| formula | symmetry | system | functional | surface ionization energy [eV] |
|---|---|---|---|---|
| tetragonal ordered AlSb0.5As0.5 | P-4m2, #115 | (001) slab, terminated by a half-occupied layer of Al, with Sb beneath, from the bulk band edges | r2SCAN+rVV10 | 5.25 |